Computed values

MgZn<sub>3</sub>(10-11) surface in R-3m, outermost layer Mg, subsurface Zn | r²SCAN | work function 4.00 eV
YCoIn<sub>5</sub>(100) surface in P4/mmm, outermost layer 3 In, subsurface YCoIn<sub>2</sub> | r²SCAN | work function 4.40 eV
Co<sub>2</sub>Be(102) surface in I4/mmm | r²SCAN | work function 4.88 eV
Fe<sub>3</sub>Ni<sub>2</sub>(12-35) surface in R-3m | r²SCAN | work function 4.25 eV
LaGa<sub>4</sub>Al(110) surface in Cmcm, film 12.9 angstroms in thickness | r²SCAN | work function 3.32 eV
LaRhGa(100) surface in P4/nmm, film 8.6 angstroms in thickness | mBEEF | work function 3.34 eV
SrLaSi<sub>3</sub>(001) surface in Cmcm, film 14.1 angstroms in thickness | r²SCAN+SOC | work function 2.99 eV
Ta<sub>3</sub>Tc(110) surface in P4/nmm | r²SCAN | work function 4.66 eV
HfSn in P213, (110) surface | r²SCAN | work function 4.45 eV
Hf<sub>3</sub>GaN(001) surface in Cmcm, outermost layer Hf, subsurface N | r²SCAN | work function 3.54 eV
Zr<sub>6</sub>CO(10-11) surface in P-31c, outermost layer Zr, subsurface Zr, Zr and Zr | r²SCAN | work function 3.18 eV
CaGa<sub>4</sub>(100) surface in I4/mmm, film 8.6 angstroms in thickness | BEEF-vdW | work function 4.11 eV
ZrTiN2 in R-3m, (10-14) surface | GGA-PBEsol | work function 2.59 eV
YThB<sub>5</sub>(111) surface in C2/c | r²SCAN | work function 2.98 eV
Mg5In6Sn in Immm, (011) surface, ending in half a plane of Sn over In | r²SCAN | work function 4.00 eV
Zr<sub>6</sub>ON(10-11) surface in R32, outermost layer Zr, subsurface N, Zr and Zr | r²SCAN | work function 3.06 eV